{"compound": "V2GeN", "space_group": "P63/mmc", "method": "DFT-HSE06", "cell volume [Å³]": 91.20, "number of formula units Z": 2}
{"compound": "CaO10SrTi4", "space_group": "P1, triclinic", "method": "DFT-r2SCAN", "cell volume [Å³]": 208.3, "number of formula units Z": 1}
{"compound": "GeO2Sn", "space_group": "Cmc21, orthorhombic", "method": "rev-vdW-DF2", "cell volume (16 atoms) [Å³]": 264.3}
{"compound": "MnS2Sc", "space_group": "P4/mmm, tetragonal", "method": "DFT-PBEsol", "cell volume [Å³]": 66.38, "number of atoms in the cell": 4}
{"compound": "GaInN2", "space_group": "P3m1, trigonal", "method": "WC", "cell volume [Å³]": 53.63, "number of formula units Z": 1}
{"compound": "AgGaHg2Te4", "space_group": "I-42m, tetragonal", "method": "r2SCAN+rVV10", "cell volume [Å³]": 520.0, "number of formula units Z": 2}
{"compound": "LaLuO3", "space_group": "R-3c, rhombohedral", "method": "PW91", "cell volume (hexagonal axes) [Å³]": 453.6, "number of atoms in the cell": 30}
{"compound": "CdCu4S8Sn2Zn", "space_group": "C2, monoclinic", "method": "DFT-r2SCAN", "cell volume (32 atoms) [Å³]": 656.1}
{"compound": "Bi2Ca7S10", "space_group": "R-3m, rhombohedral", "method": "r2SCAN+rVV10", "cell volume (hexagonal axes, Z = 3) [Å³]": 1354}
{"compound": "Ge2HfTe5", "space_group": "Cmcm, orthorhombic", "method": "r2SCAN+rVV10", "cell volume [Å³]": 968.0, "number of atoms in the cell": 32}
{"compound": "CuIn3Lu3Pt2", "space_group": "P-62m, hexagonal", "method": "DFT-r2SCAN", "cell volume (9 atoms) [Å³]": 182.4}
{"compound": "TiIn", "space_group": "P4/mmm", "method": "DFT-r2SCAN", "cell volume (2 atoms) [Å³]": 38.70}
{"compound": "BS", "space_group": "Fmm2", "method": "r2SCAN+D3(BJ)", "cell volume (Z = 8) [Å³]": 221.4}
{"compound": "Nb2Cr3C2", "space_group": "C2/m", "method": "DFT-PBEsol", "cell volume (14 atoms) [Å³]": 150.9, "volume per atom [Å³]": 10.78}
{"compound": "CdMnS2", "space_group": "Cm, monoclinic", "method": "PET-OMat-S (machine-learned potential)", "cell volume [Å³]": 576.6, "number of atoms in the cell": 24}
{"compound": "O4RuTa", "space_group": "I41md, tetragonal", "method": "DFT-r2SCAN", "cell volume (Z = 4) [Å³]": 269.0}
{"compound": "As3Ca3La", "space_group": "R3c, rhombohedral", "method": "DFT-r2SCAN", "cell volume (hexagonal axes, Z = 6) [Å³]": 1113}
{"compound": "CdMg2S3", "space_group": "Fdd2, orthorhombic", "method": "r2SCAN+rVV10", "cell volume (Z = 16) [Å³]": 2236}
{"compound": "Br4Ca2Cl2KNa", "space_group": "Amm2, orthorhombic", "method": "optB86b-vdW", "cell volume [Å³]": 572.8, "number of atoms in the cell": 20}
{"compound": "La3Si2", "space_group": "P4/mbm, tetragonal", "method": "MACE-MPA-0 (a learned potential that was trained on PBE), at its own relaxed structure and not DFT's", "cell volume (Z = 2) [Å³]": 277.5}
{"compound": "Al2Zr", "space_group": "P6/mmm, hexagonal", "method": "DFT-HSE06", "cell volume [Å³]": 53.58, "number of formula units Z": 1, "volume per atom [Å³]": 17.86}
{"compound": "Ag2CoNi3", "space_group": "P2/m, monoclinic", "method": "DFT-HSE06", "remark": "doubtful: the cell isn't fully relaxed", "cell volume [Å³]": 83.21, "number of atoms in the cell": 6}
{"compound": "Ag3Pt2", "space_group": "R-3m, rhombohedral", "method": "HISS", "cell volume (hexagonal axes) [Å³]": 243.0, "number of atoms in the cell": 15}
{"compound": "cubic perovskite BaO3Ti", "method": "PET-MAD-S 1.6 (machine-learned potential)", "cell volume [Å³]": 63.70, "number of formula units Z": 1}